Calculations on SrEuH2I2 (#99) with r2SCAN+rVV10 yield a magnetization of 0.54 T. Calculations on LiVF3 (#161) with r2SCAN+U yield a magnetization of 0.64 T. Calculations on La5Sb2Te2 (#64) with r2SCAN+rVV10 yield a magnetization of 0.039 T and a spin polarization at the Fermi level of -27 %. Calculations on Sc6HfZr3 (#11) with r2SCAN yield a magnetization of 0.091 T and a spin polarization at the Fermi level of -25 %. Calculations on HfNiRh2 (#123) with r2SCAN yield a magnetization of 0.20 T and a spin polarization at the Fermi level of -1 %. With r2SCAN, we obtain for La12Co6Sb (#204) a magnetization of 0.012 T and a spin polarization at the Fermi level of -1 %. Calculations on MnS2 (#227) with r2SCAN yield a magnetization of 0.63 T and a spin polarization at the Fermi level of 29 %. With r2SCAN+U, we obtain for CeNiV2O8 (#164) a magnetization of 0.14 T. Calculations on KTcF6 (P312) with r2SCAN yield a magnetization of 0.16 T. In experiments on Mn3O4 (I41/amd), the saturation magnetisation is 0.274 T (body-centred tetragonal, 0 K). Calculations on hausmannite (Mn3O4) with r2SCAN+U yield a magnetization of 0.00 T and an energy advantage of parallel spin alignment over the best alternative arrangement of -44 meV per magnetic atom. Calculations on PaP2O6F2 (#164) with r2SCAN+rVV10 yield a magnetization of 0.077 T. Calculations on Mn4Co3 (R-3) with r2SCAN yield a magnetization of 1.83 T and a spin polarization at the Fermi level of 85 %. With r2SCAN, we obtain for HfVGa (#74) a magnetization of 0.064 T and a spin polarization at the Fermi level of 10 %. With r2SCAN+rVV10, we obtain for K2AgU3S8 (#8) a magnetization of 0.14 T. Calculations on Fe2Co3Pt2 (C2/m) with r2SCAN yield a magnetization of 1.62 T and a spin polarization at the Fermi level of -51 %. With r2SCAN+rVV10, we obtain for YSc2Te (#63) a magnetization of 0.11 T and a spin polarization at the Fermi level of 6 %. Calculations on Rb2NaCeF6 (I4/m) with r2SCAN+U yield a magnetization of 0.064 T. With r2SCAN, we obtain for Hf2IrAl3 (#194) a magnetization of 0.14 T and a spin polarization at the Fermi level of 21 %. Calculations on V3Cr2Au (#123) with r2SCAN yield a magnetization of 0.22 T and a spin polarization at the Fermi level of 72 %. Calculations on Mn5Si3O12 (#88) with r2SCAN+U yield a magnetization of 1.29 T. Calculations on LiAgNpCl6 (#163) with r2SCAN+U yield a magnetization of 0.15 T.